Calculated properties

r2SCAN run on AgRu(SO4)2(1 0 -1) surface (space group #12), terminated by O over 3 O, from the bulk band edges finished: surface IP = 6.41 eV
r2SCAN run on SrAgGa2 (space group Cmcm) finished: electric field gradient Vzz at Sr = 1.99 ×10²¹ V/m², ηQ(Sr) = 0.58, absolute value of the nuclear quadrupole coupling constant of strontium = 14.7 MHz, Sr NQR frequency ν_NQR (highest line) = 2.38 MHz, electric field gradient Vzz at Ag = -5.34 ×10²¹ V/m², ηQ(Ag) = 0.89